LiAg2AuTe2 (I4122) by r2SCAN+rVV10 → calculated minimum direct band gap 0.53 eV